Calculated properties

| Crystal | Space group | Method | Result |
|---|---|---|---|
| zinc dicyanamide | Pnma, no. 62 | r²SCAN+rVV10 | exfoliation energy 11.5 meV/Å²; exfoliation energy 61 meV/atom; layer ionisation energy 7.02 eV; layer electron affinity 1.44 eV |
| Li₂H₄TeO₆ | C2/m, no. 12 | optB88-vdW | exfoliation energy 61.5 meV/Å² |
| aluminum monotelluride | P6₃/mmc, no. 194 | r²SCAN+rVV10 | exfoliation energy 13.9 meV/Å²; exfoliation energy without the dispersion term 2.54 meV/Å² |
| PtTe | R-3m, no. 166 | r²SCAN+D4 | exfoliation energy 37.47 meV/Å² |
| CdC₁₀N₂H₈Br₂ | Cmmm, no. 65 | r²SCAN+rVV10 | exfoliation energy 17.8 meV/Å²; exfoliation energy 35 meV/atom; layer ionisation energy 5.40 eV; layer electron affinity 3.81 eV |
| Sb₃Te₂ | C2/m, no. 12 | r²SCAN+D4 | exfoliation energy 26.3 meV/Å² |
| chromium(III) oxychloride | Pmmn, no. 59 | r²SCAN+rVV10 | exfoliation energy 15.3 meV/Å²; exfoliation energy without the dispersion term 2.3 meV/Å² |
| lithium zirconium chloride | R-3, no. 148 | r²SCAN+rVV10 | exfoliation energy 11.4 meV/Å²; exfoliation energy 44 meV/atom; layer ionisation energy 8.53 eV; layer electron affinity 4.35 eV |
| Hf2GaTe | Cmcm | r²SCAN+rVV10 | exfoliation energy 32.0 meV/Å²; exfoliation energy 56 meV/atom; layer states at Fermi level 0.26 per eV per atom; layer work function 3.78 eV; layer thickness between outermost nuclei 9.38 Å |
| CaZnAsCl | R-3m | r²SCAN+rVV10 | exfoliation energy 13.0 meV/Å²; exfoliation energy 24 meV/atom; layer ionisation energy 5.06 eV; layer electron affinity 3.69 eV; layer thickness between outermost nuclei 9.77 Å |
| IrPtBi₄ | P2/m, no. 10 | r²SCAN+rVV10 | exfoliation energy 59.7 meV/Å²; exfoliation energy 267 meV/atom; exfoliation energy from a better stacking 60.5 meV/Å²; layer states at Fermi level 0.65 per eV per atom; layer work function 4.01 eV |
| TiGe₂F₈ | C2/m, no. 12 | r²SCAN+U+rVV10 | exfoliation energy 14.3 meV/Å²; exfoliation energy 42 meV/atom; layer ionisation energy 7.37 eV; layer electron affinity 4.21 eV |